DFT results

Ni2B (space group Fm-3m) by DFT (r2SCAN) -> cell volume (Z = 4) 111.7 Å³
BiCs₆SbSe₆ (space group R3m) by DFT (LDA) -> cell volume (hexagonal axes) 1546 Å³, number of formula units Z 3, volume per atom 36.82 Å³
Ca₂O₆RhZn (space group P2₁/c) by DFT (r2SCAN) -> cell volume 228.2 Å³, number of formula units Z 2
Hf₄N₈ScTi₂ (space group C2/m) by DFT (r2SCAN) -> cell volume 345.6 Å³, number of formula units Z 2
AgAuK₂O₂ (space group C2/m) by DFT-PBEsol -> cell volume 308.6 Å³, number of atoms in the cell 12, volume per atom 25.71 Å³
Pb₂S₄SeZn₃ (space group I4̄m2) by DFT-PBEsol -> cell volume 491.4 Å³, number of formula units Z 2
MgO₆SbV (space group Cm) by DFT (r2SCAN) -> cell volume 209.2 Å³, number of atoms in the cell 18
O₈ScTa₂Y (space group P2) by SevenNet-l3i5 (machine-learned potential) -> cell volume 151.0 Å³, number of atoms in the cell 12
AgCoCu (space group I4mm) by MACE-MPA-0 (machine-learned potential) -> cell volume (Z = 2) 82.26 Å³
LaCuInGa2 (space group Imm2) by DFT (r2SCAN) -> cell volume 206.7 Å³, number of atoms in the cell 10
AlIn₄Sb₅ (space group R3m) by DFT-PBE -> cell volume (hexagonal axes) 1055 Å³, number of atoms in the cell 30, volume per atom 35.17 Å³
Hf₂In₄Sn (space group P4/mbm) by DFT-PBEsol -> cell volume 317.1 Å³, number of formula units Z 2, volume per atom 22.65 Å³
BGaSb₂Si₄ (space group I4̄) by DFT-PBEsol -> cell volume 337.4 Å³, number of atoms in the cell 16
As₂CaNi₅ (space group Immm) by DFT (r2SCAN) -> cell volume 222.6 Å³, number of atoms in the cell 16
Cl₇Na₃Th (space group P6₃mc) by r2SCAN+rVV10 -> cell volume 550.9 Å³, number of atoms in the cell 22
CdGeIn₂O₆ (space group P6̄m2) by PET-OMat-S (machine-learned potential) -> cell volume 136.9 Å³, number of formula units Z 1, volume per atom 13.69 Å³
Co₂Cu₂NbTi (space group P3̄m1) by MACE-MPA-0 (machine-learned potential) -> cell volume 79.00 Å³, number of formula units Z 1
AuPSr (space group P6₃/mmc) by N12 -> cell volume 133.9 Å³, number of atoms in the cell 6
NiRu₇ (space group P4/mmm) by GFN1-xTB (tight binding) (remark: doubtful: it relaxed to a cell whose proportions differ from the given one's by over 8%) -> cell volume (8 atoms) 116.5 Å³
Mg3Y2O6 (space group R3m) by MACE-MPA-0 (machine-learned potential) -> cell volume (hexagonal axes, Z = 3) 467.1 Å³, volume per atom 14.15 Å³
Al₃CuSi₂Y₃ (space group P6̄2m) by DFT (r2SCAN) -> cell volume (Z = 1) 172.3 Å³
AcAg₂LaSe₄ (space group P2/m) by hybrid DFT (HSE06) -> cell volume 216.4 Å³, number of atoms in the cell 8, volume per atom 27.05 Å³
zinc-blende carborundum by DFT-PBEsol -> cell volume 83.27 Å³, number of formula units Z 4
MgO₂Zn (space group C2/c) by DFT (r2SCAN) -> cell volume (32 atoms) 304.3 Å³